With r²SCAN+U+rVV10, we obtain for Ti8O13 [R-3] a total magnetization per formula unit of 0.00 μB.